## (001)-oriented Nd3ReO7 surface (Cmcm), outermost layer half a plane of NdRe, subsurface 2 O
DFT-r2SCAN results
remark: 4f levels left out
direction-averaged surface stress (tensile positive): 0.0 N/m

## Fe2CrSi (Fm-3m), (110) surface, ending in Fe2CrSi over Fe2CrSi
DFT-r2SCAN results
direction-averaged surface stress (tensile positive): 0.8 N/m

## (0001)-oriented Tl2Pb(SeO4)2 surface (R-3m), outermost layer Tl, subsurface 3 O
r2SCAN+rVV10 results
direction-averaged surface stress (tensile positive): 0.2 N/m

## (010)-oriented Ir2Al9 surface (P21/c), outermost layer Al, subsurface Al
DFT-r2SCAN results
direction-averaged surface stress (tensile positive): 0.5 N/m

## (10-14)-oriented CaAg4Sb2 surface (R-3m), outermost layer Ag, subsurface Ag and Sb
DFT-r2SCAN results
direction-averaged surface stress (tensile positive): 0.6 N/m

## TaCoGe (Pnma), (001) surface, ending in Co over Ge
DFT-r2SCAN results
direction-averaged surface stress (tensile positive): 3.4 N/m

## (100)-oriented MgHg2S3 surface (Cmc21), outermost layer HgS, subsurface MgS
r2SCAN+rVV10 results
direction-averaged surface stress (tensile positive): 0.1 N/m

## (010)-oriented Ca2Zn3Si surface (Fmmm), outermost layer half a plane of CaZn2, subsurface CaZnSi
DFT-r2SCAN results
direction-averaged surface stress (tensile positive): 0.7 N/m

## (001)-oriented Pt5P2 surface (C2/c), outermost layer Pt, subsurface Pt and P
DFT-r2SCAN results
direction-averaged surface stress (tensile positive): 0.6 N/m

## K2Zn3(SeO3)4 (C2/c), (100) surface, ending in K over Se
DFT-r2SCAN results
direction-averaged surface stress (tensile positive): -0.5 N/m

## (100)-oriented B1 YAs surface, outermost layer YAs, subsurface YAs
DFT-r2SCAN results
direction-averaged surface stress (tensile positive): 1.4 N/m

## (110)-oriented Tl2Sn2S3 surface (C2/c), outermost layer Tl, subsurface S
r2SCAN+rVV10 results
direction-averaged surface stress (tensile positive): 0.1 N/m